Compound, Space group, Functional, Result
hcp Cu, P63/mmc, GGA-PBEsol, cell volume V (2 atoms) 22.74 Å³; volume per atom 11.37 Å³
CaLu2O4, P2/m, r2SCANh, volume of the unit cell 104.5 Å³; number of formula units Z 1; volume per atom 14.93 Å³
YLa, R3m, r²SCAN, "cell volume V (hexagonal axes, Z = 9) 643.1 Å³; volume per atom 35.73 Å³"
PdNbGe, P6₃mc, MS2, volume of the conventional unit cell 94.21 Å³; number of atoms in the cell 6